Formula & Symmetry & Method & Remark & Result \\
\hline
MgZnSe2 & Pmma & PBEsol & - & volume of the unit cell 177.8 Å³; number of atoms in the cell 8 \\
CuAu-ordered Ga0.5Al0.5As & P-4m2, No. 115 & PBEsol & - & volume of the conventional unit cell (4 atoms) 91.99 Å³ \\
C2SiTa & P-4m2, No. 115 & PBE & - & cell volume V (4 atoms) 49.96 Å³ \\
Mg4O7Zn3 & R-3m, No. 166 & r2SCAN & - & volume of the unit cell (hexagonal axes, 42 atoms) 397.8 Å³ \\
Pd2Te3 & R-3m, No. 166 & rev-vdW-DF2 & - & unit cell volume (hexagonal axes) 714.9 Å³; number of formula units Z 6 \\
La2Te3Y & P-62m, No. 189 & r2SCAN & - & unit cell volume (6 atoms) 199.1 Å³; volume per atom 33.19 Å³ \\
L21 Ag2InLa & - & PET-MAD-S 1.6 (machine-learned potential) & - & unit cell volume (16 atoms) 373.5 Å³ \\
Mo2W & P-1, No. 2 & EAM (force field) & - & unit cell volume 94.69 Å³; number of formula units Z 2 \\
ordered Hg0.4Cd0.6Se0.6Te0.4 & R3m, No. 160 & SevenNet-0 (machine-learned potential) & - & volume of the unit cell (hexagonal axes) 982.5 Å³; number of atoms in the cell 30 \\
CsRu2B2 & I4/mmm & r2SCAN & - & unit cell volume (Z = 2) 207.0 Å³ \\
HfNb3Se8 & Cmmm & PBE & - & volume of the conventional unit cell 588.9 Å³; number of formula units Z 2 \\
ordered Mg0.75Hg0.25Se & Pmn21, No. 31 & r2SCAN+rVV10 & - & volume of the conventional unit cell 427.4 Å³; number of atoms in the cell 16 \\
NiO4Te & Pnc2, No. 30 & r2SCAN+U & - & cell volume V 130.0 Å³; number of formula units Z 2; volume per atom 10.83 Å³ \\
PdFe5 & P-6m2 & PBE & doubtful & cell volume (Z = 1) 69.35 Å³ \\
Al2O4Sr & P21, No. 4 & HSE06 & - & volume of the unit cell (28 atoms) 385.1 Å³ \\
ZrMnP & Pnma & r2SCAN & - & unit cell volume 177.7 Å³; number of atoms in the cell 12; volume per atom 14.81 Å³ \\
Mn & Cmcm & r2SCAN & - & volume of the unit cell 167.3 Å³; number of atoms in the cell 16 \\
CTi2Tl & P4/nmm, No. 129 & r2SCAN & - & volume of the conventional unit cell (8 atoms) 127.9 Å³; volume per atom 15.99 Å³ \\
Rh4Au & I4/m & HSE06 & - & cell volume V 142.7 Å³; number of formula units Z 2 \\
Ti3NbC4 & R-3m & r2SCAN & - & cell volume (hexagonal axes, 24 atoms) 250.4 Å³; volume per atom 10.43 Å³ \\
NiPdPt2S8 & P-1, No. 2 & rVV10 & - & unit cell volume 217.9 Å³; number of atoms in the cell 12 \\
2H-Te2W & - & LDA & - & unit-cell volume 145.3 Å³; number of atoms in the cell 6; volume per atom 24.21 Å³ \\
Ag2Au7Sn3 & P3m1, No. 156 & MACE-MPA-0 (machine-learned potential) & - & conventional cell volume (Z = 1) 237.2 Å³ \\
GeMnNa & P63/mmc, No. 194 & r2SCAN & - & cell volume (6 atoms) 110.2 Å³; volume per atom 18.36 Å³ \\
GeO8Si3 & P3, No. 143 & rigid-ion Morse (force field) & - & cell volume 211.4 Å³; number of formula units Z 1 \\
alpha-quartz GeO2 & - & LDA & - & volume of the unit cell 115.0 Å³; number of atoms in the cell 9 \\
RbCa2Nb3O10 & P4/mmm & r2SCAN & - & volume of the unit cell 229.8 Å³; number of formula units Z 1 \\
Sb7Te & R3m, No. 160 & r2SCAN+D4 & - & conventional cell volume (hexagonal axes, 24 atoms) 733.9 Å³ \\
antiperovskite InLa3N & Pm-3m, No. 221 & PBEsol & - & unit-cell volume (Z = 1) 130.0 Å³ \\
NaO3Ta & Cmcm, No. 63 & MACE-MPA-0+D3(BJ) (machine-learned potential) & - & conventional cell volume 477.2 Å³; number of formula units Z 8; volume per atom 11.93 Å³ \\
Al5N4P & I-4m2 & vdW-DF2 & - & volume of the unit cell (Z = 2) 252.9 Å³ \\
AgKTe2Zn & I-4m2, No. 119 & r2SCAN+rVV10 & - & volume of the conventional unit cell 285.9 Å³; number of formula units Z 2; volume per atom 28.59 Å³ \\